Compound	Symmetry	Case	Theory	Result
BaMg2P2	Fddd	-	r2SCAN+rVV10	average Bader charge of Ba 1.38 e; average Bader charge of Mg 1.60 e; average Bader charge of P -2.29 e
In0.375Al0.625As/In0.625Al0.375As interface, coherently strained to (110)-oriented InAs0.4375P0.5625	-	-	HSE06+SOC	electron barrier from In0.375Al0.625As into In0.625Al0.375As -0.219 eV; hole barrier from In0.375Al0.625As into In0.625Al0.375As -0.029 eV; calculated Eg(In0.375Al0.625As) 1.276 eV; calculated Eg(In0.625Al0.375As) 1.028 eV
Cs2YPuSe4	P2/m	-	r2SCAN+rVV10	shortest Y–Se bond length 2.89 Å; shortest Pu–Se bond length 2.94 Å; shortest Cs–Se bond length 3.56 Å
hexagonal Co2 Ga3 Rh1 Zr3	P-62m, no. 189	-	r2SCAN+SOC	orbital contribution to the Co magnetic moment with spins oriented along the a axis 0.046 μB
Ba3ZnRuIrO9	P-3m1	-	DFT (r2SCAN)	mean atomic volume 13.7 Å³/atom
Y6C3Se2S	C2/m	at 4.5 GPa	DFT (LDA)	calculated band-gap energy 0.00 eV
monoclinic Ag2 Ba1 Ca2	P21/m, no. 11	-	DFT (r2SCAN)	elastic constant C44 10.5 GPa; elastic constant C55 6.5 GPa; elastic constant C66 15.7 GPa; elastic constant C15 3.5 GPa; elastic constant C25 -0.8 GPa; elastic constant C35 -2.3 GPa
orthorhombic K2 Na3 P3 Si1	Pnma, no. 62	-	r2SCAN+rVV10 shifted to the HSE06 gap	static refractive index n(0) 2.39; high-frequency dielectric constant ε∞ 5.71; optical constant n at 589 nm 2.74; double refraction at long wavelengths 0.448; Δn at 589 nm 0.793; threshold energy for direct absorption of 1 per micrometer 1.85 eV